Sr₂Au₂Sb [P4/mbm] | LDA | conventional cell volume (10 atoms) 261.1 Å³
In3GaSb4 [Pm] | PET-OMat-S (machine-learned potential) | conventional cell volume 279.4 Å³ | number of formula units Z 1 | volume per atom 34.92 Å³
Nb3Ru2Mo [Amm2] | PBEsol | conventional cell volume (12 atoms) 188.8 Å³
cubic boron monoarsenide | rev-vdW-DF2 | conventional cell volume (8 atoms) 111.0 Å³